Formula; Symmetry; Functional; Result
Ca2In2Se5; P-3m1; r2SCAN+rVV10; "volume of the conventional unit cell 255.3 Å³; number of formula units Z 1; volume per atom 28.37 Å³"
orthorhombic Ca4N2S; Pnma; r2SCAN+rVV10; "unit cell volume (Z = 4) 513.5 Å³; volume per atom 18.34 Å³"
monoclinic Sr3Ca5As4; C2; N12-SX; "volume of the conventional unit cell 705.5 Å³; number of atoms in the cell 24; volume per atom 29.39 Å³"
hexagonal elemental tin; P63/mmc; vdW-DF-C09; "unit cell volume (8 atoms) 284.9 Å³; volume per atom 35.61 Å³"
Sc16Cu32Ga15As; Im-3m; GGA-PBEsol; "cell volume V 1814 Å³; number of formula units Z 2"
triclinic ZrTiS4; P-1; LDA; "unit cell volume 216.7 Å³; number of formula units Z 2"
tetragonal Pa6CCl15; I4mm; r2SCAN+rVV10; "unit-cell volume 1181 Å³; number of atoms in the cell 44"
cubic Mg3BeS4; P-43m; HSEsol; "unit-cell volume (8 atoms) 160.2 Å³; volume per atom 20.02 Å³"
tetragonal Mn4NiIr3; I4/mmm; GGA-PBEsol; "conventional cell volume (16 atoms) 210.0 Å³; volume per atom 13.12 Å³"
orthorhombic lanthanum orthovanadate; Pban; SOGGA; "unit cell volume 155.8 Å³; number of formula units Z 2"
tetragonal lanthanum scandium oxide; I4/mcm; MACE-MPA-0 (machine-learned potential); "volume of the conventional unit cell 267.8 Å³; number of formula units Z 4"
triclinic NaAgTa2N4; P1; GGA-PBEsol; unit cell volume (24 atoms) 356.7 Å³